Task: estimate the r2SCAN+rVV10 result for C5H5N2NaO4 (P-1).
Answer: geometric thickness of one layer (without vdW radii) 10.19 Å, center-to-center distance between adjacent layers in the bulk 9.47 Å and minimum interatomic separation between neighbouring layers 1.92 Å

Q: What does r2SCAN+U+rVV10 give for CdMn2Br6 (C2/m)?
A: The geometric thickness of one layer (without vdW radii) is 3.12 Å, the layer strain upon isolation from the bulk is 0.0 %, the center-to-center distance between adjacent layers in the bulk is 6.28 Å and the minimum interatomic separation between neighbouring layers is 3.82 Å.